Calculated properties

When Cu2HgSnTe2S2 (space group Fmm2) is calculated with r2SCAN+rVV10, the lattice vibrational entropy at 50 K is 64.0 J/(mol K), the lattice vibrational entropy at 100 K is 141.6 J/(mol K), the lattice vibrational entropy at 200 K is 254.4 J/(mol K), the lattice vibrational entropy at 298 K is 328.0 J/(mol K), the lattice vibrational entropy at 600 K is 464.0 J/(mol K) and the lattice vibrational entropy at 1000 K is 564.8 J/(mol K).